Calculated properties

Compound  Symmetry  Method  Result
Y₂CuGa₃  Pmm2, orthorhombic  r²SCAN  interband ε2 (0.5 eV) 53; interband ε2 (0.75 eV) 24; interband ε2 (1 eV) 17; interband ε2 (1.25 eV) 16; interband ε2 (1.5 eV) 22; interband ε2 (2 eV) 14
Ca2Ni4AlP3  P-4m2  r²SCAN  interband ε2 (0.5 eV) 42; interband ε2 (0.75 eV) 29; interband ε2 (1 eV) 22; interband ε2 (1.25 eV) 18; interband ε2 (1.5 eV) 14; interband ε2 (2 eV) 10
Pt₃Zn  Cmmm, orthorhombic  r²SCAN  interband ε2 (0.5 eV) 87; interband ε2 (0.75 eV) 44; interband ε2 (1 eV) 32; interband ε2 (1.25 eV) 26; interband ε2 (1.5 eV) 23; interband ε2 (2 eV) 17
Ti₃Ni₄Al  P4/mmm, tetragonal  r²SCAN  interband ε2 (3 eV) 18; interband ε2 (5 eV) 8.0
PtSe₄  P2₁/c, monoclinic  r²SCAN+rVV10  interband ε2 (0.5 eV) 9.4; interband ε2 (0.75 eV) 10; interband ε2 (1 eV) 12; interband ε2 (1.25 eV) 10; interband ε2 (1.5 eV) 10; interband ε2 (2 eV) 16
Ca₂MgAu₃Ga₄  P4̄m2, tetragonal  r²SCAN  interband ε2 (0.5 eV) 85; interband ε2 (0.75 eV) 37; interband ε2 (1 eV) 21; interband ε2 (1.25 eV) 14; interband ε2 (1.5 eV) 10; interband ε2 (2 eV) 14
YCo4Ge6  I-42m  r²SCAN  interband ε2 (0.5 eV) 32; interband ε2 (0.75 eV) 19; interband ε2 (1 eV) 8.4; interband ε2 (1.25 eV) 7.4; interband ε2 (1.5 eV) 13; interband ε2 (2 eV) 22
SrMg₃  Fm3̄m, cubic  r²SCAN  interband ε2 (3 eV) 5.8; interband ε2 (5 eV) 1.4
In₄Ga₅  I4/mmm, tetragonal  r²SCAN  interband ε2 (3 eV) 4.8; interband ε2 (5 eV) 1.1
HfZr3C2S2  P3m1  r²SCAN  interband ε2 (3 eV) 8.6; interband ε2 (5 eV) 8.5
Ni₇Ge  Fm3̄m, cubic  r²SCAN  interband ε2 (3 eV) 11; interband ε2 (5 eV) 6.3
CoNi₄Zn₅  P4/mmm, tetragonal  r²SCAN  interband ε2 (3 eV) 8.0; interband ε2 (5 eV) 7.1
Mn₂Ni₉Al  P4/mmm, tetragonal  r²SCAN  interband ε2 (0.5 eV) 40; interband ε2 (0.75 eV) 39; interband ε2 (1 eV) 32; interband ε2 (1.25 eV) 32; interband ε2 (1.5 eV) 24; interband ε2 (2 eV) 31
YbRhSn  P6̄2m, hexagonal  r²SCAN  interband ε2 (0.5 eV) 89; interband ε2 (0.75 eV) 66; interband ε2 (1 eV) 49; interband ε2 (1.25 eV) 30; interband ε2 (1.5 eV) 23; interband ε2 (2 eV) 15
NiPtCuSn  Pmmm  r²SCAN  interband ε2 (3 eV) 12; interband ε2 (5 eV) 8.0
Zr₃Pd₄Cu₂  C2/m, monoclinic  r²SCAN  interband ε2 (3 eV) 16; interband ε2 (5 eV) 13
Mg₂RhSn₂  C2/m, monoclinic  r²SCAN  interband ε2 (0.5 eV) 78; interband ε2 (0.75 eV) 43; interband ε2 (1 eV) 28; interband ε2 (1.25 eV) 22; interband ε2 (1.5 eV) 20; interband ε2 (2 eV) 15
Ca₃Cu₂Sn₃  C2/m, monoclinic  r²SCAN  interband ε2 (0.5 eV) 54; interband ε2 (0.75 eV) 50; interband ε2 (1 eV) 40; interband ε2 (1.25 eV) 23; interband ε2 (1.5 eV) 20; interband ε2 (2 eV) 13
Bi₆TaO₁₂  R3̄, rhombohedral  r²SCAN  interband ε2 (3 eV) 0.20; interband ε2 (5 eV) 8.6
SrNi2Sn  Pmma  r²SCAN  interband ε2 (0.5 eV) 86; interband ε2 (0.75 eV) 52; interband ε2 (1 eV) 30; interband ε2 (1.25 eV) 23; interband ε2 (1.5 eV) 15; interband ε2 (2 eV) 13
PtAu₄Zn₅  P4/mmm, tetragonal  r²SCAN  interband ε2 (3 eV) 10; interband ε2 (5 eV) 4.4
RbZnSbTe₃  Cmcm, orthorhombic  r²SCAN+rVV10  interband ε2 (0.5 eV) 16; interband ε2 (0.75 eV) 9.4; interband ε2 (1 eV) 8.7; interband ε2 (1.25 eV) 2.5; interband ε2 (1.5 eV) 7.8; interband ε2 (2 eV) 5.5
La₃RuAl₃Ge₂  P6̄2m, hexagonal  r²SCAN  interband ε2 (3 eV) 23; interband ε2 (5 eV) 7.8
Sr₃Zn₄Ga₄  Immm, orthorhombic  r²SCAN  interband ε2 (0.5 eV) 52; interband ε2 (0.75 eV) 33; interband ε2 (1 eV) 30; interband ε2 (1.25 eV) 18; interband ε2 (1.5 eV) 17; interband ε2 (2 eV) 13